Computed values

r2SCAN+rVV10 gives LuHfO₂N (space group Pnma) a unit cell volume (Z = 4) of 227.2 Å³ and a volume per atom of 11.36 Å³.
GGA-PBEsol gives CsLaAl2Ge2 (space group Pmm2) a unit cell volume of 161.1 Å³ and a number of atoms in the cell of 6.
MACE-MPA-0 (machine-learned potential) predicts that Rb₂InGaSe₄ (space group I4̄2m) has a unit cell volume of 506.4 Å³ and a number of atoms in the cell of 16.
BEEF-vdW predicts that K₂Na₂Ag₂SbBi (space group Pm) has a unit cell volume of 264.0 Å³ and a number of formula units Z of 1.
GGA-PBEsol gives Ba₃Zr₂O₇ (space group I4/mmm) a unit cell volume (24 atoms) of 378.4 Å³.
mBEEF gives delafossite copper gallium oxide a unit cell volume (hexagonal axes, Z = 3) of 133.2 Å³ and a volume per atom of 11.10 Å³.
r²SCAN gives ScAlN₂ (space group P3m1) a unit cell volume (4 atoms) of 49.58 Å³.
GGA-PBE gives PbCdTe₂ (space group P4̄m2) a unit cell volume (4 atoms) of 168.4 Å³.